DFT results

- Ge3Ta (I4/mmm): GGA-PBEsol average DOS within approximately ±0.2 eV of the Fermi level 0.686 states/eV per atom, average electron speed at the Fermi level 5.545 10⁵ m/s, direction-averaged Drude plasma frequency 6.675 eV, free-carrier plasma energy in the ab plane 6.209 eV, intraband plasma energy for polarisation parallel to the c axis 7.520 eV, orientationally averaged ρλ figure of merit 7.345 10⁻¹⁶ Ω m²
- MAX-phase CGaV2: r²SCAN crystallographic density Dx 6.48 g/cm³, energy relative to competing phases -59 meV atom⁻¹, cohesion energy 5.54 eV per atom, electronic density of states at the Fermi level N(EF) 0.58 per eV per atom [observed: density 6.39 g/cm³ (theoretical density from lattice parameters)]
- CrF6KPd (P4_2/mmc): r2SCAN+U maximum local moment m_max 2.48 μB, Js 0.43 T, energy change from FM to the most stable non-FM ordering 18 meV per magnetic atom
- GaSeI (R3m): HSE06+D3 calculated energy gap 0.97 eV
- Na2CuClBr2 (P3m1): GGA-PBE ΔEf -1.16 eV per atom
- C2HfNb (P-6m2): r²SCAN elastic modulus C44 -10.59 GPa, direction-averaged Drude plasma frequency 3.826 eV, free-carrier plasma energy in the ab plane 4.106 eV, intraband plasma energy for polarisation parallel to the c axis 3.194 eV, orientationally averaged ρλ figure of merit 12.69 10⁻¹⁶ Ω m², basal-plane ρλ 10.87 10⁻¹⁶ Ω m²
- Mn4Rh3Te4 (P-43m): r²SCAN crystallographic density Dx 7.68 g/cm³, cohesion energy 3.92 eV per atom, electronic density of states at the Fermi level N(EF) 0.39 per eV per atom
- theta-NTa (P-6m2), +2.25% uniaxial strain along [1-100]: GGA-PBEsol lowest zone-centre optic mode frequency (negative when imaginary) 508.6 cm-1
- BeZrN2 (P3m1): r²SCAN ΔEf -1.37 eV per atom
- KLiO (P4/nmm): r2SCAN+rVV10 EFG asymmetry parameter η at Li 0.00, quadrupole coupling constant CQ of ⁷Li 0.166 MHz
- Sc2GaAlN4 (R3m): PET-MAD-S 1.6 (machine-learned potential) lowest zone-centre optic mode frequency (negative when imaginary) 115.6 cm-1
- InGaN2 (P-4m2), -1.2% uniaxial strain along [001]: GGA-PBEsol G_Hill 73.04 GPa, Hill-averaged Young's modulus 190.4 GPa, elastic modulus C11 283.2 GPa, elastic modulus C12 66.08 GPa, elastic modulus C13 135.7 GPa
- InAl2As3 (Imm2), on the lattice of GaAl2As3: HSE06@PBE calculated energy gap 1.90 eV
- PbI2 (Pnnm): r2SCAN+rVV10 net magnetic moment μ 0.00 μB per atom
- Ag3KSe2 (C2/m): GGA-PBE net magnetic moment μ 0.00 μB per atom
- C5Cr2Ta2Ti (I4/mmm), on the lattice of Ta2W2TiC5: GGA-PBEsol net magnetic moment μ 0.37 μB per atom